sapphire (Al2O3), Mg_Al-F_O associate by hybrid DFT (HSE06) -> transition level above valence band (+1/0) 0.29 eV, transition level below conduction band (+1/0) 7.81 eV, transition level above valence band (0/-2) 7.97 eV, transition level below conduction band (0/-2) 0.13 eV
Bi2MgBa2 [Cmc21, #36], Mg_Ba, at (0, 0.03, 0) on Wyckoff site 4a, growth optimized to form this defect by r2SCAN+rVV10 with HSE06 band edges -> formation energy with Fermi level at valence band top (charge +2) 1.59 eV, formation energy with Fermi level at valence band top (charge 0) 0.85 eV
AgZn5Ga2 [I4/mmm] by DFT (r2SCAN) -> states at the Fermi level 0.28 per eV per atom
ZnCaBa [P4/mmm, #123] by DFT (PBEsol) -> elastic constant C33 29.48 GPa, elastic constant C44 13.24 GPa, Poisson's ratio (Hill average) 0.228
In4Sn3O12 (001)/CdAs2 (100) interface by r2SCAN+rVV10 -> work of separation 1.03 J/m², shortest distance across 1.89 Å, interface dipole 1.11 eV
MnAgO2 [C2/m, #12], temperature: 300 K by r2SCAN+U -> median free path (heat carriers) 52 nm, median speed (heat carriers) 3.8 km/s, median lifetime (heat carriers) 14 ps
Na4B2O5 [C2/c, #15], p-type transport by r2SCAN with spin–orbit coupling (remark: The holes are so heavy that they may hop rather than move in bands, which the calculation assumes) -> Seebeck coefficient at 600 K (doping 1e+18 per cm³) 865 μV/K, Seebeck coefficient at 600 K (doping 1e+19 per cm³) 667 μV/K, Seebeck coefficient at 600 K (doping 1e+20 per cm³) 468 μV/K, Seebeck coefficient at 600 K (doping 1e+21 per cm³) 267 μV/K
c-BN, V_N-Mg_B associate by hybrid DFT (HSE06) (remark: v_N can rearrange into a lower defect) -> binding energy (positive if they attract) (Mg_B(0) + v_N(+2) → Mg_B–v_N(+2)) 3.74 eV, binding energy (positive if they attract) (Mg_B(-1) + v_N(+2) → Mg_B–v_N(+1)) 3.72 eV, binding energy (positive if they attract) (Mg_B(-1) + v_N(+1) → Mg_B–v_N(0)) 3.30 eV, binding energy (positive if they attract) (Mg_B(-1) + v_N(0) → Mg_B–v_N(-1)) 3.36 eV, binding energy (positive if they attract) (Mg_B(-1) + v_N(-1) → Mg_B–v_N(-2)) 2.37 eV
TlCs6Sb3 [P21/m, #11], 121Sb Mössbauer effect by r2SCAN+rVV10 -> mean isomer shift against InSb 0.34 mm/s
HfMgO3 [R-3, #148] by hybrid DFT (HSE06) -> calculated band gap 6.74 eV
NaGdSe2 [R-3m], -2.4% biaxial strain in the (0001) plane, other dimensions held by hybrid DFT (HSE06) -> lowest optical phonon at the zone centre (negative if imaginary) 114.2 cm⁻¹
Y6C2O2N [C2/m, #12] by DFT (r2SCAN) -> states at the Fermi level per eV per atom of its element (Y 4d) 0.34, states at the Fermi level per eV per atom of its element (C 2p) 0.051, states at the Fermi level per eV per atom of its element (O 2p) 0.026, states at the Fermi level per eV per atom of its element (N 2p) 0.022
beta-Ni2P2O7 by BEEF-vdW (remark: not the ground state) -> net magnetic moment 0.36 μB per atom
boron carbide (B13C2), temperature: 300 K by DFT (r2SCAN) (remark: metallic, and in good metals electrons carry most of the heat; the lattice part leaves out scattering by electrons, so may be too high) -> electronic thermal conductivity by Wiedemann Franz at 300 K 16 W/(m K), lattice thermal conductivity (a) 110 W/(m K), lattice thermal conductivity (b) 110 W/(m K), lattice thermal conductivity (c) 94 W/(m K)
VErO4 [I41/amd, #141], temperature: 300 K by DFT (r2SCAN) -> lattice thermal conductivity 7.8 W/(m K), isotopically pure lattice thermal conductivity 7.8 W/(m K), lattice thermal conductivity in 100 nm grains 5.4 W/(m K), lattice thermal diffusivity 3.3 mm²/s, isochoric heat capacity 2.37 MJ/(m³ K), heat capacity weighted anharmonic linewidth percent of frequency 2.1
CsRb2FeCl5 [I4/mcm] by hybrid DFT (HSE06) -> calculated band gap 3.69 eV
ordered Mg0.5Cd0.5S [C2/m, #12] by DFT (r2SCAN) -> bulk modulus 64 GPa
NiAs-type SnPt [P63/mmc, #194], Cu_Sn, on 1 of 16 sublattice sites by DFT (PBEsol) -> lattice constant a 4.095 Å, lattice constant c 5.446 Å, mean distance from the doped site to its 6 nearest neighbours 2.686 Å, change in volume per atom -1.226 %
Ba3Y2O5Cl2 [I4/mmm] by DFT (r2SCAN) -> bulk modulus 72 GPa
ZnCrMg14 [Amm2, #38] by DFT (r2SCAN) -> mean Bader charge (Cr) -3.27 e, mean Bader charge (Zn) -2.07 e
CoNbC [P4/nmm, #129] by DFT (r2SCAN) -> density 7.87 g/cm³, energy above competing phases 77 meV/atom, cohesive energy 6.61 eV/atom, states at Fermi level 0.53 per eV per atom
GeSbSe [C2/m], sheet, 2 layers by vdW-DF3-opt1 -> calculated smallest direct gap 0.585 eV
PuAgZnAs2 [P3m1] by hybrid DFT (HSE06) -> calculated gap of one spin 1.10 eV
Zn2Ge3O8 [P4332, #212], temperature: 300 K by DFT (r2SCAN) -> frequency below which heat is carried in 100 nm grains (50%) 66 cm-1, frequency below which heat is carried in 100 nm grains (90%) 155 cm-1